{"formula": "BiSbSe3", "sg": "Cm", "xc": "PBEsol", "ΔE relative to the P21/m configuration [meV atom⁻¹]": -0.735}